Calculated properties

MoAl5 in P6322, Sn substituting for Mo, 1 in 8 / r2SCAN / lattice constant a 4.892 Å / lattice constant c 8.956 Å / mean distance from the doped site to its 12 nearest neighbours 2.913 Å / change in volume per atom 2.201 %
ClNbO8Pb2Se2 in P21, monoclinic / MS2 / lattice constant a 8.661 Å / lattice constant b 5.415 Å / lattice constant c 10.785 Å / cell angle β 112.45 degrees
C6HfTa5 in C2/m, monoclinic / r2SCAN / lattice constant a 5.494 Å / lattice constant b 9.522 Å / lattice constant c 5.495 Å
AgAlO2 in P63/mmc, +0.75% uniaxial strain along [1-100] / r2SCAN / lattice constant a 2.894 Å / lattice constant c 12.24 Å / density 6.268 g/cm³ / mean distance to the nearest neighbour 1.964 Å / shortest distance from Al to its first shell of neighbours 1.916 Å / longest distance from Al to its first shell of neighbours 1.927 Å [observed: unstrained AgAlO2 (2H, P63/mmc): a = 2.896, c = 12.219 Å (single crystal, X-ray diffraction)]
Sr4CrFeO6 in C2/m, +0.8% uniaxial strain along [001] / r2SCAN / lattice constant a 5.262 Å / lattice constant b 12.94 Å / lattice constant c 5.307 Å / density 5.119 g/cm³ / mean distance to the nearest neighbour 2.163 Å / shortest distance from Sr to its first shell of neighbours 2.505 Å
GeIn2Na2Se6 in Cc, monoclinic / revTPSS / lattice constant a 12.678 Å / lattice constant b 8.368 Å / lattice constant c 12.914 Å / cell angle β 108.29 degrees
Ta2Si in I4/mcm, +1.6% uniaxial strain along [110] / r2SCAN / lattice constant a 6.210 Å / lattice constant c 5.021 Å / density 13.38 g/cm³ / mean distance to the nearest neighbour 2.597 Å / shortest distance from Si to its first shell of neighbours 2.511 Å / longest distance from Si to its first shell of neighbours 2.654 Å [observed: unstrained Ta2Si (Al2Cu type, I4/mcm): density 13.56 g/cm³; unstrained Ta2Si (CuAl2 type, I4/mcm): a = 6.157, c = 5.04 Å]
Hg3Se4Tl2 in C2/c, monoclinic, S replacing Se (SSe) (site 1 of 2), 1 out of 16 / r2SCAN / lattice constant a 12.25 Å / lattice constant b 6.955 Å / lattice constant c 13.63 Å / mean distance from the doped site to its 2 nearest neighbours 2.483 Å / change in volume per atom -0.539 %
AlN3Y2 in Immm, orthorhombic / HSE06 / lattice constant a 3.242 Å / lattice constant b 4.794 Å / lattice constant c 9.742 Å / density 5.413 g/cm³ / mean distance to the nearest neighbour 2.227 Å / mean distance from Al to its 6 nearest neighbours 2.243 Å
HgMg3Te6Zn2 in P3m1, trigonal / HSE06 / lattice constant a 4.497 Å / lattice constant c 22.22 Å / density 4.991 g/cm³ / mean distance to the nearest neighbour 2.737 Å
B3P2Sb in P3m1, trigonal / r2SCAN / lattice constant a 3.383 Å / lattice constant c 8.321 Å / density 4.353 g/cm³ / mean distance to the nearest neighbour 1.994 Å / shortest distance from Sb to its first shell of neighbours 2.150 Å / longest distance from Sb to its first shell of neighbours 2.296 Å
perovskite calcium tin oxide, Ta replacing Sn (TaSn), 1 out of 8 / r2SCAN / lattice constant a 5.713 Å / lattice constant b 7.927 Å / lattice constant c 5.530 Å / mean distance from the doped site to its 6 nearest neighbours 1.995 Å / change in volume per atom 1.233 %